Calculated properties

Calculations on La₂PtSi₃ [P6/mmm] with DFT (r2SCAN) yield an E_above_hull of 0.0 meV per atom, an atomization energy per atom of 5.69 eV atom⁻¹, an electronic density of states at the Fermi level N(E_F) of 0.50 per eV per atom, a bare electronic specific heat coefficient γ of 7.02 mJ/(mol K²), a calculated density of 7.01 g cm⁻³ and a formation enthalpy with spin-orbit coupling of -1.098 eV atom⁻¹. Calculations on Zr₂Ni₃ [Cmce] with DFT (r2SCAN) yield an E_above_hull of 78 meV per atom, an atomization energy per atom of 5.44 eV atom⁻¹, an electronic density of states at the Fermi level N(E_F) of 1.02 per eV per atom, a bare electronic specific heat coefficient γ of 12.05 mJ/(mol K²) and a calculated density of 7.84 g cm⁻³. Experimentally, Zr2Ni3 (amorphous) has a density of 7.81 g/cm³. Calculations on CsFeRuAs₂ [I4̄m2] with DFT (r2SCAN) yield an E_above_hull of 42 meV per atom, an atomization energy per atom of 3.88 eV atom⁻¹, an electronic density of states at the Fermi level N(E_F) of 0.38 per eV per atom, a bare electronic specific heat coefficient γ of 4.45 mJ/(mol K²) and a calculated density of 6.25 g cm⁻³. Calculations on NiPt3 [Pmmm] with DFT (r2SCAN) yield an E_above_hull of 47 meV per atom, an atomization energy per atom of 5.48 eV atom⁻¹, an electronic density of states at the Fermi level N(E_F) of 1.04 per eV per atom, a bare electronic specific heat coefficient γ of 9.84 mJ/(mol K²), a calculated density of 18.64 g cm⁻³ and a formation enthalpy with spin-orbit coupling of -0.047 eV atom⁻¹. With DFT (r2SCAN), we obtain for TiTaNbRh [F-43m] an E_above_hull of 83 meV per atom, an atomization energy per atom of 6.48 eV atom⁻¹, an electronic density of states at the Fermi level N(E_F) of 0.95 per eV per atom, a bare electronic specific heat coefficient γ of 8.96 mJ/(mol K²), a calculated density of 10.94 g cm⁻³ and a formation enthalpy with spin-orbit coupling of -0.358 eV atom⁻¹. With DFT (r2SCAN), we obtain for Y₂RuGe [P2₁/m] an E_above_hull of 70 meV per atom, an atomization energy per atom of 5.26 eV atom⁻¹, an electronic density of states at the Fermi level N(E_F) of 0.46 per eV per atom, a bare electronic specific heat coefficient γ of 4.36 mJ/(mol K²) and a calculated density of 6.56 g cm⁻³. Calculations on AlBC [P6̄m2] with DFT (r2SCAN) yield an E_above_hull of 146 meV per atom, an atomization energy per atom of 5.84 eV atom⁻¹, an electronic density of states at the Fermi level N(E_F) of 0.11 per eV per atom, a bare electronic specific heat coefficient γ of 0.78 mJ/(mol K²) and a calculated density of 2.88 g cm⁻³. Calculations on NbRhPd2 [P4/mmm] with DFT (r2SCAN) yield an E_above_hull of 44 meV per atom, an atomization energy per atom of 5.46 eV atom⁻¹, an electronic density of states at the Fermi level N(E_F) of 0.28 per eV per atom, a bare electronic specific heat coefficient γ of 2.68 mJ/(mol K²) and a calculated density of 11.31 g cm⁻³. Calculations on BaPd₄Zn₈ [I4/mmm] with DFT (r2SCAN) yield an E_above_hull of 91 meV per atom, an atomization energy per atom of 2.71 eV atom⁻¹, an electronic density of states at the Fermi level N(E_F) of 0.39 per eV per atom, a bare electronic specific heat coefficient γ of 12.1 mJ/(mol K²) and a calculated density of 8.31 g cm⁻³. Calculations on Sr2FeHfO6 [P4/mmm] with r2SCAN+U yield an E_above_hull of 45 meV per atom, an electronic density of states at the Fermi level N(E_F) of 0.07 per eV per atom, a bare electronic specific heat coefficient γ of 1.5 mJ/(mol K²), a calculated density of 6.57 g cm⁻³ and a formation enthalpy with spin-orbit coupling of -2.943 eV atom⁻¹. With r2SCAN+rVV10, we obtain for Y₂AlTe [Cmcm] an E_above_hull of 0.0 meV per atom, an atomization energy per atom of 4.81 eV atom⁻¹, an electronic density of states at the Fermi level N(E_F) of 0.60 per eV per atom, a bare electronic specific heat coefficient γ of 5.68 mJ/(mol K²), a calculated density of 5.11 g cm⁻³ and a formation enthalpy with spin-orbit coupling of -1.069 eV atom⁻¹. With DFT (r2SCAN), we obtain for Sc3Ru [Cmcm] an E_above_hull of 26 meV per atom, an atomization energy per atom of 4.95 eV atom⁻¹, an electronic density of states at the Fermi level N(E_F) of 0.87 per eV per atom, a bare electronic specific heat coefficient γ of 8.20 mJ/(mol K²) and a calculated density of 4.66 g cm⁻³.